Calculated properties

crystal & symmetry & theory & ΔH$_{f}$ [eV per atom] & lab value \\
\hline
CaCN$_{2}$ & #166 & DFT-HSE06 & -0.9 & formation enthalpy = -352 kJ/mol (298 K) \\
PdNa$_{2}$H$_{2}$ & #139 & r2SCANh & -0.4 & - \\
SnAg$_{2}$RaTe$_{4}$ & #40 & r2SCAN+rVV10 & -0.6 & - \\
ZnAuCa & #62 & r2SCAN+rVV10 & -0.6 & - \\
Bi$_{3}$IBr & #12 & r2SCAN+rVV10 & -0.3 & - \\
Hg$_{4}$Sc$_{3}$C & #71 & DFT-r2SCAN & -0.4 & - \\
Pt$_{2}$LiB$_{2}$ & #139 & DFT-PBEsol & -0.4 & - \\
SrMg2Sb2 & P-3m1 & DFT-r2SCAN & -0.9 & - \\